At the DFT-r2SCAN level, the (111) facet of PtMgTe (space group F$\bar{4}$3m) shows a surface energy per unit area of 0.79 J m-2. According to DFT-r2SCAN, the (210) facet of Y$_4$C$_5$ (space group Pbam) has a surface energy per unit area of 1.33 J m-2. At the DFT-r2SCAN level, the ($\bar{1}$21) facet of CuAg$_7$La$_8$O$_{16}$ (space group P$\bar{1}$) shows a surface energy per unit area of 0.57 J m-2. At the DFT-r2SCAN level, the (104) facet of PdRh$_3$La$_2$Ge$_4$ (space group P$\bar{4}$m2) shows a surface energy per unit area of 1.10 J m-2. According to r2SCAN+rVV10, the (100) surface of chalcopyrite ZnSnAs2 (space group I-42d) has a surface energy per unit area of 0.84 J m-2. According to DFT-r2SCAN, the (0001) facet of InCu$_4$Mn (space group P6$_3$mc) has a surface energy per unit area of 1.53 J m-2. According to HISS, the (001) facet of W$_2$Ti$_2$C$_3$ (space group C2/m) (film 10.3 angstroms in thickness) (remark: doubtful: it includes the strain energy of another functional's geometry) has a surface energy per unit area of 2.97 J m-2. According to DFT-r2SCAN, the (100) facet of Ga$_2$Co$_2$La$_2$C (space group C2/m) (terminated by a half-occupied layer of C over La) has a surface energy per unit area of 1.64 J m-2. According to DFT-r2SCAN, the (10$\bar{1}$0) facet of Al$_3$Ga$_2$CuY$_3$ (space group P$\bar{6}$2m) (film 17.9 angstroms in thickness) has a surface energy per unit area of 1.34 J m-2. At the DFT-r2SCAN level, the (001) facet of NiMn$_2$ (space group Pnma) shows a surface energy per unit area of 2.01 J m-2. At the HISS+SOC level, the (001) facet of LuNbO$_4$ (lutetium niobate) (space group C2/m) (film 6.7 angstroms in thickness) (remark: doubtful: it includes the strain energy of another functional's geometry) shows a surface energy per unit area of 1.17 J m-2. At the SevenNet-0 (machine-learned potential) level, the (010) facet of InWO$_4$ (space group Cmmm) (film 3.5 angstroms in thickness) shows a surface energy per unit area of 0.63 J m-2. At the DFT-r2SCAN level, the (11$\bar{2}$0) facet of GaZnF$_3$ (space group R$\bar{3}$c) shows a surface energy per unit area of 0.07 J m-2. According to r2SCAN+rVV10, the (10-11) surface of Bi3ScS6 (space group R-3) has a surface energy per unit area of 0.48 J m-2. According to r2SCAN+rVV10, the (100) facet of Cd$_7$HgTe$_8$ (space group F$\bar{4}$3m) (terminated by a half-occupied layer of Cd over 4 Te) has a surface energy per unit area of 0.45 J m-2. According to DFT-r2SCAN, the (110) facet of Ti$_2$Ge$_3$ (space group Cmce) has a surface energy per unit area of 1.28 J m-2. According to DFT-r2SCAN, the (01$\bar{1}$5) facet of Ba$_2$TiO$_6$Te (space group R3) has a surface energy per unit area of 0.61 J m-2. According to PET-OMat-S (machine-learned potential), the (110) facet of Pd$_4$HfMg$_3$ (space group P4/mmm) (film 9.2 angstroms in thickness) has a surface energy per unit area of 1.11 J m-2. At the DFT-PBEsol level, the (100) surface of PdIn (space group C2/m) (6.6 Å film) shows a surface energy per unit area of 1.50 J m-2. At the DFT-r2SCAN level, the (100) facet of Al$_9$Rh$_3$Nd$_2$ (space group Cmcm) shows a surface energy per unit area of 1.58 J m-2. According to DFT-r2SCAN, the (100) surface of HgZn4TeSe4 (space group Imm2) has a surface energy per unit area of 0.30 J m-2. According to DFT-r2SCAN, the (100) facet of CuGdOSe (space group P4/nmm) (film 5.8 angstroms in thickness) (remark: doubtful: it includes the strain energy of another functional's geometry) has a surface energy per unit area of 1.01 J m-2. At the DFT-r2SCAN level, the (10-11) surface of Cs35Au36 (space group P-6m2) shows a surface energy per unit area of 0.28 J m-2. According to DFT-r2SCAN, the (0001) facet of MoSi$_{12}$As$_6$ (space group R$\bar{3}$) has a surface energy per unit area of 0.31 J m-2. According to DFT-r2SCAN, the (001) facet of paramontroseite vanadium dioxide (terminated by O over O and V) has a surface energy per unit area of 0.53 J m-2. At the DFT-r2SCAN level, the (21$\bar{3}$1) facet of Pt$_2$Si (diplatinum silicide) (space group P$\bar{6}$2m) shows a surface energy per unit area of 1.54 J m-2. At the r2SCAN+rVV10 level, the (001) surface of AgAuNb4Br4F24 (space group P-1) shows a surface energy per unit area of 0.12 J m-2. At the DFT-HSE06 level, the (110) facet of ZnHgTe$_2$ (space group I$\bar{4}$2d) (film 6.7 angstroms in thickness) shows a surface energy per unit area of 0.21 J m-2. At the DFT-r2SCAN level, the (101) surface of BaMn2P2 (space group I4/mmm) (ending in half a plane of Ba over Mn) shows a surface energy per unit area of 0.98 J m-2. At the CHGNet 0.3.0 (machine-learned potential) level, the (100) surface of GdCoSi3 (space group I4mm) (4.0 Å film) shows a surface energy per unit area of 0.85 J m-2. At the DFT-r2SCAN level, the (001) surface of Re3Ni2Ir (space group Pmma) (no spin) shows a surface energy per unit area of 2.80 J m-2. According to DFT-r2SCAN, the (101) facet of Hf$_8$Cr$_8$Ag$_7$LiS$_{32}$ (space group Fmm2) has a surface energy per unit area of 0.71 J m-2.